Simulation summary

r2SCAN+rVV10 and r2SCAN predicts that orthorhombic BaSrMgAs2 (Cmc21) has a strongest Raman line of 91 cm-1, a strongest Raman line percent of area of 24, a strongest Raman line efficiency of 680 ×10⁻⁹ per cm per sr, a total Raman efficiency of 2800 ×10⁻⁹ per cm per sr and a mean electronic permittivity of 7.85.

r2SCAN+rVV10 and r2SCAN predicts that AgAlSe2 (P42/m) has a strongest Raman line of 204 cm-1, a strongest Raman line percent of area of 50, a strongest Raman line efficiency of 980 ×10⁻⁹ per cm per sr, a total Raman efficiency of 1900 ×10⁻⁹ per cm per sr and a mean electronic permittivity of 4.68.

r2SCAN+rVV10 and r2SCAN gives rhombohedral Ag3VSe3S (R3m) a strongest Raman line of 239 cm-1, a strongest Raman line percent of area of 21, a strongest Raman line efficiency of 1600 ×10⁻⁹ per cm per sr, a total Raman efficiency of 7500 ×10⁻⁹ per cm per sr and a mean electronic permittivity of 6.09.

r²SCAN gives Ba7Cl2F12 (P-6) a strongest Raman line of 252 cm-1, a strongest Raman line percent of area of 18, a strongest Raman line efficiency of 11 ×10⁻⁹ per cm per sr, a total Raman efficiency of 62 ×10⁻⁹ per cm per sr and a mean electronic permittivity of 2.57.